Simulation summary

Al2BC [R-3m, No. 166] by r²SCAN -> volumetric mass density 2.91 g/cc, signed distance to the hull of all other phases (positive above) 230 meV/atom, cohesive energy of the solid 5.21 eV/atom, electronic density of states at the Fermi level N(E_F) 0.12 per eV per atom
CsMgFeS3 [Cmcm, No. 63] by r2SCAN+rVV10 -> volumetric mass density 3.47 g/cc, cohesive energy of the solid 4.01 eV/atom
Na2C2O5 [P21] by r²SCAN -> volumetric mass density 2.40 g/cc, cohesive energy of the solid 5.23 eV/atom
HfO2 [P-62m, No. 189] by r²SCAN -> volumetric mass density 11.92 g/cc, signed distance to the hull of all other phases (positive above) 151 meV/atom, cohesive energy of the solid 7.67 eV/atom [expt.: HfO2 (monoclinic, P21/c): cohesive energy = 7.6959 eV per atom (0 K); HfO2 (tetragonal, P42/nmc): density = 10 g/cm³]
BaMgTiS4 [I-4, No. 82] by GGA-PBE -> volumetric mass density 2.91 g/cc, signed distance to the hull of all other phases (positive above) 76 meV/atom, cohesive energy of the solid 4.53 eV/atom
CaMg2(SO4)3 [P63/m, No. 176] by r²SCAN -> volumetric mass density 2.83 g/cc, signed distance to the hull of all other phases (positive above) 6 meV/atom, cohesive energy of the solid 4.90 eV/atom
ordered PtCd0.5Zn0.5 [P4/mmm, No. 123] by r²SCAN -> volumetric mass density 15.06 g/cc, signed distance to the hull of all other phases (positive above) 62 meV/atom, cohesive energy of the solid 3.94 eV/atom, electronic density of states at the Fermi level N(E_F) 0.24 per eV per atom
CsIF6 [Cmcm, No. 63] by GGA-PBE -> volumetric mass density 2.07 g/cc, signed distance to the hull of all other phases (positive above) 14 meV/atom, cohesive energy of the solid 3.07 eV/atom